Simulation summary

r²SCAN run on Mg3In2Si3O12 in #230 finished: conventional cell volume (Z = 8) = 1704 Å³
HISS run on SrMgPd2 in #166 finished: conventional cell volume (hexagonal axes, 12 atoms) = 280.4 Å³